First-principles data

Calculations on hole transport in Sr2MgAsP (Cmc21) with HSE06 + spin-orbit coupling yield a (S²σ/τ)_max at T = 300 K subject to abs(S) ≥ 100 μV/K of 4.4 ×10¹⁰ W/(m K² s). Calculations on N on O's site in CaSi(BO3)2 (R-3) (in the growth that favours it most) with r2SCAN with HSE06 band edges yield a formation energy at the VBM for charge state +1 of 1.25 eV, a formation energy at the VBM for charge state 0 of 2.68 eV and a formation energy at the VBM for charge state -1 of 6.22 eV. Calculations on Ti2Ge3Si (C2221) with r2SCAN yield a single-axis rms displacement u_rms (Ti, 0 K) of 0.040 Å, a single-axis rms displacement u_rms (Ge, 0 K) of 0.040 Å and a single-axis rms displacement u_rms (Si, 0 K) of 0.051 Å. Calculations on Cu2(HF)2(HF2)F2 (C2/c) with r2SCAN+U yield a volume of 11.6 Å3/atom. With r2SCAN, we obtain for La2GaAl2Si (P-6m2) a principal EFG component V_zz at the La site of 3.62 ×10²¹ V/m², an electric field gradient asymmetry η at the lanthanum nucleus of 0.00, a modulus of the lanthanum nuclear quadrupole coupling e²Qq/h of 18.0 MHz, a highest nuclear quadrupole resonance frequency of lanthanum of 3.86 MHz, a principal EFG component V_zz at the Ga site of 2.56 ×10²¹ V/m² and an electric field gradient asymmetry η at the gallium nucleus of 0.00. With r2SCAN+rVV10, we obtain for a Sr(10-10)/Mo3Te4(10-11) stack an ideal work of separation of 1.81 J/m^2, a shortest interatomic distance across the interface of 3.03 Å and a work function difference (Sr minus Mo3Te4) of -2.42 eV. Calculations on C19H18N2O (Cc) with r2SCAN+rVV10 shifted to the HSE06 gap yield a RI (λ = 589 nm, ⊥ ab plane) of 1.76, a refractive index n along [010] at λ = 589 nm of 1.94 and a refractive index n along [100] at λ = 589 nm of 2.18. Calculations on BaMn2Sn2 (I4/mmm) with r2SCAN yield an average QTAIM charge of Ba of 1.26 e, an average QTAIM charge of Mn of 0.42 e and an average QTAIM charge of Sn of -1.05 e. Calculations on γ1-Cr5Al8 (I-43m) with HSE06 yield a calculated energy band gap of 0.00 eV. With r2SCAN, we obtain for Fr2LiF3 (C2/m) an energy above the ground-state hull of 12 meV atom⁻¹, a theoretical density of 6.40 g cm⁻³ and an energy of formation including the spin-orbit interaction of -2.890 eV/atom. Calculations on holes in In2AlN3 (Cmc21) with r2SCAN + spin-orbit coupling yield a Seebeck coefficient (1e+18 cm⁻³ doping, 600 K) of 748 μV K⁻¹, a Seebeck coefficient (1e+19 cm⁻³ doping, 600 K) of 550 μV K⁻¹, a Seebeck coefficient (1e+20 cm⁻³ doping, 600 K) of 354 μV K⁻¹ and a Seebeck coefficient (1e+21 cm⁻³ doping, 600 K) of 174 μV K⁻¹. With HSE06 + spin-orbit coupling, we obtain for hole transport in CsGaHP3O10 (C2) (remark: The holes are so heavy that they may hop rather than move in bands, which the calculation assumes) a Seebeck coefficient (1e+18 cm⁻³ doping, 300 K) of 770 μV K⁻¹, a Seebeck coefficient (1e+19 cm⁻³ doping, 300 K) of 571 μV K⁻¹, a Seebeck coefficient (1e+20 cm⁻³ doping, 300 K) of 373 μV K⁻¹ and a Seebeck coefficient (1e+21 cm⁻³ doping, 300 K) of 175 μV K⁻¹. Calculations on MgCo3MnO8 (C2) (absolute temperature 300 K) with r2SCAN+U yield a median speed of the phonons responsible for heat conduction along the easiest heat-flow direction of 4.3 km s⁻¹ and a median heat-carrier lifetime in the most thermally conductive direction of 8.8 ps. With r2SCAN+rVV10, we obtain for amorphous In85Sn15 oxide (remark: a learned potential made the glass) a density (d) of 6.937 g cm⁻³, a Young's modulus of elasticity of 113.744 GPa, an avg. CN of cations of 5.804, a bond length (mean) of 2.153 Å and a formation energy of -1.787 eV/atom. With r2SCAN with HSE06 band edges, we obtain for Li replacing Sr (LiSr) in Sr4Cu2O7 (P21/c) (Wyckoff position 4e at (0.29, 0.22, 0.21), chemical potentials fixed by the host's decomposition products) a formation energy for E_F in the middle of the band gap of 1.86 eV. With HSE06 + spin-orbit coupling, we obtain for hole transport in GeSbTe3 (R-3) a maximum PF/τ at 300 K of 10 ×10¹⁰ W/(m K² s), a maximum PF/τ at 600 K of 25 ×10¹⁰ W/(m K² s) and a maximum PF/τ at 900 K of 39 ×10¹⁰ W/(m K² s).